WMo3Fe8 [R3m] / r²SCAN / volume of the unit cell (hexagonal axes): 465.8 Å³ / number of formula units Z: 3 / volume per atom: 12.94 Å³
Li2LaYTe4 [P2/m] / r²SCAN / unit cell volume (8 atoms): 244.4 Å³
Pd(BF4)F [C2/c] / r2SCAN+rVV10 / volume of the unit cell (28 atoms): 346.9 Å³
CsLiTeCl6 [P312] / mBEEF / cell volume V: 302.2 Å³ / number of atoms in the cell: 9